First-principles data

We ran r²SCAN+rVV10 on Bi2Mo3O12 (P21/c) and found that its density is 6.37 g/cm³, its energy above competing phases is -6 meV/atom and its cohesive energy is 5.32 eV/atom. Measurements on it find a density of 6.26 g/cm³ (single crystal).

When ordered Mg0.5Zn0.5Se0.5S0.5 (P3m1) is calculated with r2SCAN, the formation energy is -1.24 eV/atom.

When Cs3AgCd2F9 (P-3m1) is calculated with r2SCAN, the states at the Fermi level is 0.19 per eV per atom.

When Ga2Fe3 (C2/m) is calculated with r2SCAN, the largest atomic moment is 2.49 μB, the magnetisation is 1.14 T, the size of the spin polarisation at Fermi level is 17 % and the lead of parallel spins over the best other order is 17 meV per magnetic atom.